Calculated properties

Cs2Ge2Se5 (P21/c) was studied in r²SCAN+rVV10, where its unit cell volume (72 atoms) equals 2656 Å³. Within SevenNet-l3i5 (machine-learned potential), layered hexagonal aluminium nitride is found to have a unit cell volume of 39.48 Å³ and a number of formula units Z of 2. SrCaYAgSe4 (P2/m) was studied in MS0, where its unit cell volume (8 atoms) equals 212.9 Å³. Within r2SCAN meta-GGA, YScCS (R3m) is found to have a unit cell volume (hexagonal axes, 12 atoms) of 205.5 Å³. Ba3Al2Pb2 (Immm) was studied in PET-MAD-S 1.6 (machine-learned potential), where its unit cell volume (Z = 2) equals 517.0 Å³. Within r2SCAN meta-GGA, ordered Cd0.2Zn0.8Se (I-4m2) is found to have a unit cell volume (20 atoms) of 477.3 Å³. Within HSE06+D3, In2Al3GaSe6 (Cm) is found to have a unit cell volume (Z = 2) of 649.8 Å³. Within r²SCAN+rVV10, BePO2N (Cc) is found to have a unit cell volume (20 atoms) of 201.0 Å³ and a volume per atom of 10.05 Å³. Ge2SbGaTe5 (P3m1) was studied in r²SCAN+rVV10, where its unit cell volume equals 254.0 Å³ and its number of formula units Z equals 1. Within Stillinger-Weber (force field), Hg3Zn3SeS3Te2 (Cm) is found to have a unit cell volume (24 atoms) of 616.0 Å³ and a volume per atom of 25.66 Å³. aluminium arsenide (Pa-3) was studied in GGA-PBE, where its unit cell volume (16 atoms) equals 346.4 Å³. Within r²SCAN+rVV10, Cs2PoCl6 (Fm-3m) is found to have a unit cell volume (36 atoms) of 1144 Å³. Within r2SCAN meta-GGA, TiRh4Pt4 (Cm) is found to have a unit cell volume of 261.2 Å³ and a number of formula units Z of 2. Cu2InO4 (I41/a) was studied in MACE-MPA-0 (machine-learned potential), where its unit cell volume equals 302.3 Å³, its number of formula units Z equals 4 and its volume per atom equals 10.80 Å³. Within PET-OMat-S+D3(BJ) (machine-learned potential), trigonal antimony(III) iodide is found to have a unit cell volume (hexagonal axes, 24 atoms) of 968.8 Å³ and a volume per atom of 40.37 Å³. orthorhombic perovskite calcium titanium trioxide was studied in r2SCAN meta-GGA, where its unit cell volume equals 222.8 Å³ and its number of formula units Z equals 4. LaY3O6 (Cm) was studied in GGA-PBEsol, where its unit cell volume equals 278.9 Å³ and its number of formula units Z equals 2. Within vdW-DF2, La2Ti2O7 (P21) is found to have a unit cell volume of 603.2 Å³ and a number of formula units Z of 4. Within GGA-PBE, Sr2SnSe5 (P21212) is found to have a unit cell volume (64 atoms) of 1796 Å³. Lu3CuSnSe7 (P63) was studied in r2SCAN meta-GGA, where its unit cell volume equals 568.2 Å³ and its number of formula units Z equals 2. Within HISS, ordered Zr0.5Hf0.5GeSb (P4mm) is found to have a unit cell volume (6 atoms) of 123.4 Å³. CsCl-type caesium iodide (Pm-3m) was studied in PET-OMat-S (machine-learned potential), where its unit cell volume equals 102.2 Å³ and its number of atoms in the cell equals 2. CePd3Al5 (Cmcm) was studied in r2SCAN meta-GGA, where its unit cell volume (36 atoms) equals 661.3 Å³. Au3InSb2 (I4/mmm) was studied in r²SCAN+D3(BJ), where its unit cell volume equals 272.1 Å³, its number of formula units Z equals 2 and its volume per atom equals 22.67 Å³.